Simulation summary

With PET-OMAD-S (machine-learned potential), we obtain for lanthanum aluminum oxide [P2₁/m] (remark: doubtful: it relaxed to a cell whose proportions differ from the given one's by over 8%) a lowest ω_opt(Γ) (< 0 if imaginary) of 81.63 cm-1.
Calculations on AcCuOTe [P4/nmm] ((001) plane strained biaxially by +2%) with r2SCAN+D4 yield a lowest ω_opt(Γ) (< 0 if imaginary) of -26.39 cm-1, a direction-averaged optical dielectric constant of 7.463 and a mean long-wavelength refractive index of 2.732.
Calculations on Ru₂CuZn [P4mm] with HSE06 hybrid DFT yield a lowest ω_opt(Γ) (< 0 if imaginary) of 130.0 cm-1.
With PET-MAD-S 1.6 (machine-learned potential), we obtain for BeCdSeTe [Pmm2] a lowest ω_opt(Γ) (< 0 if imaginary) of 67.87 cm-1.
Calculations on ω-niobium metal (uniaxial strain ∥ [1-100]: +3%, transverse dimensions constant) with r2SCAN meta-GGA yield a lowest ω_opt(Γ) (< 0 if imaginary) of -155.9 cm-1.
Calculations on Sr₆S₅Te [C2/m] with DFT (PBEsol) yield a lowest ω_opt(Γ) (< 0 if imaginary) of 79.42 cm-1, a direction-averaged optical dielectric constant of 5.127 and a mean long-wavelength refractive index of 2.264.
Calculations on SrAg₂O₂ [P-3m1] with r2SCAN meta-GGA yield a lowest ω_opt(Γ) (< 0 if imaginary) of 71.09 cm-1.
Calculations on Ga₃PSb₂ [P3m1] (+4.5% shear, axes [0001] and [11-20]) with DFT-LDA yield a lowest ω_opt(Γ) (< 0 if imaginary) of 41.45 cm-1.
With CHGNet 0.3.0 (machine-learned potential), we obtain for Hf₃CO₂ [Immm] ((001) in-plane biaxial strain of +2%, no out-of-plane cell relaxation) a lowest ω_opt(Γ) (< 0 if imaginary) of -177.8 cm-1.
With AM05, we obtain for AgFeI₄ [I-4] (remark: not the ground state) a lowest ω_opt(Γ) (< 0 if imaginary) of 30.00 cm-1.
With r2SCAN meta-GGA, we obtain for Zr2MoAu [P4/mmm] (+2.25% shear strain between [100] and [001]) a lowest ω_opt(Γ) (< 0 if imaginary) of 103.2 cm-1.
With r2SCAN+rVV10, we obtain for ordered SnS₀.₅Te₀.₅ [R-3m] (at p = 2 GPa) a lowest ω_opt(Γ) (< 0 if imaginary) of -36.47 cm-1.